| crystal | symmetry | method | cohesive energy with spin-orbit coupling [eV/atom] |
|---|---|---|---|
| monoclinic CuHfF6 | C2/m, no. 12 | r2SCAN meta-GGA | 5.08 |
| CaIrBO5 | P-1 | r2SCAN meta-GGA | 5.63 |
| Li2Ta4O11 | R-3c | r2SCAN meta-GGA | 6.77 |
| monoclinic PtSiP | P21, no. 4 | r2SCAN meta-GGA | 4.99 |
| monoclinic RbTaS3 | P21/m, no. 11 | r2SCAN+rVV10 | 4.90 |
| rhombohedral Rb3Y3HfS8 | R-3m, no. 166 | r2SCAN+rVV10 | 5.19 |
| orthorhombic La7Pt2S2 | Imm2, no. 44 | r2SCAN meta-GGA | 5.17 |